Simulation summary

Cd7MgO8 in No. 8 | r²SCAN | density: 6.161 g/cm³ | mean distance to the nearest neighbour: 2.126 Å | lattice constant a: 11.29 Å | lattice constant b: 7.189 Å | lattice constant c: 8.396 Å | β of the conventional cell: 132.0 °